Computed values

- Sc2TiSnC in P4/mmm: r²SCAN average volume of scandium atoms by Bader partitioning 11.2 Å³, average volume of titanium atoms by Bader partitioning 12.6 Å³, average volume of tin atoms by Bader partitioning 35.8 Å³, average volume of carbon atoms by Bader partitioning 16.4 Å³
- Fd-3m ZrMo2(111) on Pnma SnSe(100): r²SCAN+rVV10 shortest interatomic distance across the interface 2.51 Å, interface dipole 0.89 eV
- MgV5O10 in P1: r²SCAN+U and HSE06 (remark: signs depend on the cell's orientation) piezoelectric charge coefficient d21 1.2 pC/N, piezoelectric charge coefficient d22 2.6 pC/N, piezoelectric charge coefficient d23 -0.3 pC/N, piezoelectric charge coefficient d24 -1.3 pC/N, piezoelectric charge coefficient d25 0.0 pC/N, piezoelectric charge coefficient d26 4.1 pC/N
- La2Pd2O5 in P42/m, Zr on La's site, in the growth that favours it most: r²SCAN with HSE06 band edges (remark: further charges may be stable) defect formation energy at mid-gap 1.66 eV
- CdCl3 in C2: HSE calculated bandgap 4.27 eV
- Mn7As3 in P4/nmm: r²SCAN+rVV10 calculated bandgap 0.00 eV
- CdSiN2 in Pna2_1, 600 K: r²SCAN median MFP of heat-carrying phonons 160 nm, median vg of heat-carrying phonons 3.6 km/s, median relaxation time τ of the heat carriers 36 ps
- SbP5 in Cm, 300 K: r²SCAN+rVV10 frequency below which phonons contribute 50% of κL 77 1/cm, frequency below which phonons contribute 90% of κL 199 1/cm